Computed values

r2SCAN with HSE06 band edges predicts that F_{O} in BeKPO4 (Pna2_1) (site at 0.01 0.59 0.01, multiplicity 4, Wyckoff letter a) has a ZPL position for hole capture by a center of charge -1 of 4.08 eV, a Franck–Condon shift for hole capture at charge -1 of 1.68 eV, an average phonon energy for hole capture in charge state -1 of 84 meV, a Huang–Rhys factor S (lower bound, hole capture, q = -1) of 19.9, a ΔE_b (classical, nonradiative hole capture, q = -1) of 0.86 eV and a photoluminescence peak energy for radiative recombination of a valence-band hole with the defect in charge state -1 of 2.40 eV.
hybrid DFT (HSE06) predicts that Al2InFe (I4/mmm) (remark: doubtful) has an arithmetic mean of the Voigt and Reuss shear moduli of 28.01 GPa, an E_VRH of 75.88 GPa, a C11 of 140.7 GPa, a C12 of 63.33 GPa, a C13 of 55.14 GPa and a C33 of 154.2 GPa.
r2SCAN shifted to the HSE06 gap gives Pa2BiRb3O9 (P-3m1) an ordinary refractive index at 589 nm of 2.18 and a real part of the refractive index for E ∥ c at 589 nm of 2.17.
MACE-MPA-0 (machine-learned potential) predicts that RbSeO4 (P-1) has a formation energy of -1.12 eV per atom.
DFT (r2SCAN) gives Ti4SnN2Se (P-6m2) a C_abs/V of a small sphere in water (400–700 nm) of 17 μm²/μm³ and a C_abs/V of a small sphere in water (700–1350 nm) of 5.7 μm²/μm³.
PET-OMat-S (machine-learned potential) gives ordered AlAs0.5Sb0.5 (P4/nmm) (remark: without LO-TO splitting) a highest phonon wavenumber at q = 0 (without LO–TO splitting) of 236 1/cm.
r2SCAN+rVV10 gives PuCl6 (R-3) a calculated smallest direct gap of 0.67 eV.
DFT (r2SCAN) predicts that V_{Te} (q = 0) (site 3 of 5) in Zn4Hg2SeTe5 (P3m1) (36-site supercell) (remark: doubtful: the cell, or its vacuum, may be too small for this result) has a total spin moment per cell of 0.222 Bohr magnetons and a largest on-site spin moment of 0.044 Bohr magnetons.
DFT (r2SCAN) gives Ca2Pd3Pt (R-3m) a N(E_F) with SOC of 0.60 per eV per atom.
DFT (PBEsol) predicts that HgPb4STe4 (R3m) has a density of 8.583 g cm⁻³, an average nearest-neighbour interatomic distance of 3.084 Å, an a-axis length of 4.428 Å, a cell parameter along the c axis of 53.73 Å and a mean distance between the mercury site and the 6 closest atoms of 3.038 Å.
DFT (r2SCAN) gives NiCuAl (Cmcm) (+2.4% biaxial strain in the (010) plane, other dimensions held) a lowest ω_opt(Γ) (< 0 if imaginary) of 74.44 1/cm.
DFT (r2SCAN) predicts that AgEuAs (P6_3/mmc) has an absorptance averaged over the solar spectrum in the opaque limit of 62 %, a light transmittance τ_v of a 10 nm layer of 31 %, a spectral width of the indefinite-permittivity range of 0.00 eV and a ⟨ε_2^inter⟩ (800–2500 nm) of 8.9.
r2SCAN+rVV10 gives a-Zr0.5Bi0.3Ti0.2O1.85 (remark: a learned potential made the glass; this method failed its lab check; its conductivities tend to be low) an Allen-Feldman thermal conductivity at 600 K of 0.895 W/(m K).
r2SCAN+rVV10 with HSE06 band edges gives Cl_{S} in RhSF (P3m1) (at the allowed chemical potentials that minimize its formation energy) a formation energy with the Fermi level at midgap of 1.01 eV.
DFT (r2SCAN) gives Fe5TaHf4 (P4/mmm) a hafnium 5d occupation number per atom of 3.2, a centroid of the occupied Hf 5d PDOS (E_F = 0) of -2.40 eV, a tantalum 5d occupation number per atom of 4.0, a centroid of the occupied Ta 5d PDOS (E_F = 0) of -2.79 eV, an iron 3d occupation number per atom of 6.9 and a centroid of the occupied Fe 3d PDOS (E_F = 0) of -1.74 eV.
r2SCAN+U predicts that CrAg3F6 (R-3c) has an elastic modulus c11 of 66.3 GPa, an elastic modulus c12 of 54.0 GPa, an elastic modulus c13 of 33.6 GPa, an elastic modulus c33 of 32.4 GPa, an elastic modulus c44 of 10.5 GPa and an elastic modulus c14 of -4.5 GPa.